Computed values

| Compound | Symmetry | Theory | Result |
|---|---|---|---|
| ScV2O6 | Cm, monoclinic | r2SCAN+U | T_C 4.7 K; mean-field critical temperature 14 K; paramagnetic Curie–Weiss temperature 14 K; magnon bandwidth 13 meV |
| CaRh3O4 | Pm-3n, cubic | DFT (r2SCAN) | T_C 58 K; mean-field critical temperature 83 K; paramagnetic Curie–Weiss temperature 83 K; magnon bandwidth 243 meV |
| NiMnIn2O6 | P21/c | r2SCAN+U | T_C 87 K; mean-field critical temperature 129 K; paramagnetic Curie–Weiss temperature 120 K; magnon bandwidth 60 meV; spin stiffness D 51 meV Å²; A_exch 0.98 pJ/m |
| Cr2(CN2)3 | R-3c, rhombohedral | DFT (r2SCAN) | T_C 200 K; mean-field critical temperature 251 K; paramagnetic Curie–Weiss temperature 251 K; magnon bandwidth 68 meV; spin stiffness D 144 meV Å²; A_exch 2.8 pJ/m |